Computed values

| formula | space group | theory | result |
|---|---|---|---|
| ZrCuTlSe₂S | #63 | r2SCAN meta-GGA | volume of the unit cell 552.7 Å³; number of formula units Z 4 |
| MoNbZr₂S₈ | #44 | rVV10 | volume of the unit cell (24 atoms) 505.9 Å³; volume per atom 21.08 Å³ |
| Hg₂AsI | #51 | PBE+D3 | volume of the unit cell (Z = 2) 265.4 Å³ |
| Ga3AsSb2 | P63mc | PET-OMat-S (machine-learned potential) | volume of the unit cell (Z = 2) 335.7 Å³ |
| Pd₂BeS₃ | #115 | r2SCAN meta-GGA | volume of the unit cell (Z = 2) 208.3 Å³; volume per atom 17.36 Å³ |
| ZnTe | #181 | r2SCAN meta-GGA | volume of the unit cell (Z = 3) 155.5 Å³ |
| NiMoP | #189 | HSE06 hybrid DFT | volume of the unit cell 107.6 Å³; number of atoms in the cell 9 |
| InMg₄AgLa | #123 | PBEsol+D3(BJ) | volume of the unit cell 161.3 Å³; number of formula units Z 1 |
| monoclinic Sn₅Cu₆ | - | DFT (PBEsol) | volume of the unit cell (Z = 4) 764.0 Å³; volume per atom 17.36 Å³ |
| Au₂SrBaS₂F₂ | #99 | DFT-LDA | volume of the unit cell 147.2 Å³; number of formula units Z 1 |
| AgCa₂Ge₂ | #12 | MACE-MPA-0 (machine-learned potential) | volume of the unit cell 467.6 Å³; number of formula units Z 4 |
| ZnPd₅P | #123 | r2SCAN meta-GGA | volume of the unit cell 103.2 Å³; number of formula units Z 1 |
| Nb₂ZrSb | #63 | r2SCAN meta-GGA | volume of the unit cell 325.8 Å³; number of formula units Z 4 |
| GaBAl6N8 | F-43m | DFT (PBEsol) | volume of the unit cell 640.0 Å³; number of atoms in the cell 64; volume per atom 10.00 Å³ |
| Zn₂Ag₃CuSi₂Te₈ | #5 | SevenNet-l3i5 (machine-learned potential) | volume of the unit cell 954.4 Å³; number of formula units Z 2 |
| Al₂Pt₅La | #139 | optB88-vdW | volume of the unit cell (16 atoms) 272.9 Å³ |
| ordered YSb₀.₂P₀.₈ | #71 | HSE12s | volume of the unit cell (20 atoms) 482.3 Å³ |
| Ir4Co5 | I4/mmm | DFT (PBEsol) | volume of the unit cell 216.9 Å³; number of formula units Z 2 |
| GeTa3C3Sn | Amm2 | PET-MAD-S 1.6 (machine-learned potential) | volume of the unit cell 272.2 Å³; number of formula units Z 2 |
| ordered SiS₀.₅Se₁.₅ | #8 | rVV10 | volume of the unit cell 327.8 Å³; number of atoms in the cell 12 |
| HfZr3CN3 | Pmm2 | vdW-DF | volume of the unit cell 101.1 Å³; number of atoms in the cell 8; volume per atom 12.63 Å³ |
| ordered AuCl₀.₅Br₀.₅ | #156 | optB88-vdW | volume of the unit cell 102.8 Å³; number of atoms in the cell 4 |
| AgKF₄ | #140 | optB88-vdW | volume of the unit cell (24 atoms) 396.7 Å³; volume per atom 16.53 Å³ |
| Sn₂Al₃CoSc₃ | #189 | DFT-LDA | volume of the unit cell (9 atoms) 161.0 Å³; volume per atom 17.88 Å³ |